Simulation summary

F6 Hg1 Li1 Na2 in P1 | DFT (r2SCAN) | calculated VBM–CBM gap: 0.4 eV